DFT results

| Crystal | Symmetry | Case | Method | Calculated widest DOS gap near the Fermi level EF [eV] | Calculated E_LUMO − E_HOMO [eV] |
|---|---|---|---|---|---|
| La2HfO5 | C2/c | Cl substituting for O (site 1 of 3), 2.5% Cl | r²SCAN | 3.026 | 0.686 |